First-principles data

| crystal | symmetry | theory | spin moment at the Ni site [μ_B] | observed |
|---|---|---|---|---|
| Ba2NiO6W | Fm-3m, #225 | r2SCAN0 | 1.78 | ordered moment 2.3 μB (perovskite, for Ni, neutron diffraction) |